Simulation summary

Formula  Space group  Theory  Result
Zr₃Pt₂N₂  P6₃/mmc  r²SCAN  unit-cell volume 211.0 Å³; number of atoms in the cell 14
Hf7WN8  Fm-3m  r2SCAN+rVV10  unit-cell volume (64 atoms) 724.5 Å³; volume per atom 11.32 Å³
L12 CrPt3  Pm-3m  optB88-vdW  unit cell volume 60.14 Å³; number of atoms in the cell 4
Al₄Se₃STe₂  Cm  PBEsol  cell volume 543.1 Å³; number of formula units Z 2